Simulation summary

Ta₃C in Pmmn by r2SCAN => mean imaginary part of the interband dielectric function from 800 to 2500 nm 32
La4CuZn3 in P4/mmm by r2SCAN => bare conduction-electron plasma energy Ep 4.09 eV, lowest of the three principal unscreened plasma energies 3.36 eV, lowest bulk plasmon energy 11.70 eV, localized surface plasmon resonance quality factor −ε1/ε2 at 633 nm 0.17, solar absorptance αs (opaque) 38 %, luminous transmittance of a 10 nm thick film 22 %